First-principles data

Calculations on a (11-20) slab of CaAuAs in P63mc (film thickness 8.8 Å) with HISS yield a surface electron affinity of 3.3 eV. Calculations on a (010) slab of SrCuBiS3 in P21/m (film thickness 5.9 Å) with DFT (r2SCAN) yield a surface electron affinity of 3.6 eV. Calculations on a (010) slab of SrGeO3 in P-1 (terminated by 3 O, with 2 Sr beneath, from the bulk band edges) with hybrid DFT (HSE06) yield a surface electron affinity of 1.7 eV. With hybrid DFT (HSE06), we obtain for the (110) surface of Mg2TaN3 in C2/c (ending in MgN over Mg, from the bulk band edges) a surface electron affinity of 2.0 eV. Calculations on the (11-20) surface of MgCd3Se3Te in P3m1 (8.7 Å film) with HISS yield a surface electron affinity of 3.7 eV. Calculations on the (10-10) surface of Na6OTe2 in P-3m1 (17.6 Å film) with HSE12s yield a surface electron affinity of 2.9 eV. With DFT (r2SCAN), we obtain for the (111) surface of La7GdO12 in I212121 (ending in O over 2 O, from the bulk band edges) a surface electron affinity of 1.4 eV. With DFT (r2SCAN), we obtain for a (010) slab of X1-Y2SiO5 (O-terminated, with Y2O2 beneath, from the bulk band edges) a surface electron affinity of 1.4 eV. Calculations on a (100) slab of Ag2SnS2Te in Cmc21 (film thickness 18.4 Å) with DFT (PBEsol) yield a surface electron affinity of 4.4 eV. Calculations on a (100) slab of ZnSeF in C2 (film thickness 17.0 Å) with hybrid DFT (HSE06) yield a surface electron affinity of 4.0 eV. With hybrid DFT (HSE06), we obtain for a (001) slab of Bi3PS3 in P21/m (S-terminated, with Bi2P beneath, from the bulk band edges) a surface electron affinity of 3.9 eV. With hybrid DFT (HSE06), we obtain for a (100) slab of antiperovskite K3AuO (K2O-terminated, with KAu beneath, from the bulk band edges) a surface electron affinity of 1.8 eV. With hybrid DFT (HSE06), we obtain for a (001) slab of Sr3Al2O6 in I4/mmm (O-terminated, with Sr beneath, from the bulk band edges) a surface electron affinity of 0.8 eV. With DFT (r2SCAN), we obtain for a (10-11) slab of La3AgSiS7 in P63 (terminated by S (out of LaS), with half a layer of S, La and SiS beneath, from the bulk band edges) a surface electron affinity of 4.2 eV. With hybrid DFT (HSE06), we obtain for a (100) slab of Bi2OSe2 in P4/nmm (Bi2OSe2-terminated, with Bi2OSe2 beneath, from the bulk band edges) a surface electron affinity of 4.1 eV. Calculations on a (111) slab of La5Si3N9 in Cmce (N-terminated, with N (out of SiN), Si, half a layer of N, Si (out of SiN), LaN, N, N and La beneath, from the bulk band edges) with hybrid DFT (HSE06) yield a surface electron affinity of 1.5 eV. With hybrid DFT (HSE06), we obtain for a (11-2) slab of Ag2CdSnSeS3 in Cm (Ag-terminated, with S beneath, from the bulk band edges) a surface electron affinity of 5.0 eV. Calculations on a (10-10) slab of Ba3InCl3F6 in P63/m (Cl-terminated, with Ba and 2 F beneath, from the bulk band edges) with hybrid DFT (HSE06) yield a surface electron affinity of 1.7 eV.